DFT results

Calculations on Ag1 Au2 Ca3 (space group Cmmm, no. 65) with r2SCAN meta-GGA yield an imaginary part of the interband dielectric function at 0.5 eV of 17, an imaginary part of the interband dielectric function at 0.75 eV of 4.7, an imaginary part of the interband dielectric function at 1 eV of 2.3, an imaginary part of the interband dielectric function at 1.25 eV of 2.4, an imaginary part of the interband dielectric function at 1.5 eV of 5.0 and an imaginary part of the interband dielectric function at 2 eV of 7.3.
With r2SCAN+U+rVV10, we obtain for Cl8 Co1 Ga2 (space group C2/c, no. 15) a hull distance of 0.0 meV per atom and a theoretical density of 2.94 g cm⁻³.
Calculations on TiTe3 (space group P4/mmm) (+1% biaxial strain in the (110) plane) with DFT (PBEsol) yield an atomic volume of 28 Å3/atom.
With r2SCAN meta-GGA, we obtain for Fe2 V1 (space group I4/mmm, no. 139) (remark: doubtful) a formation energy of -0.1 eV/atom.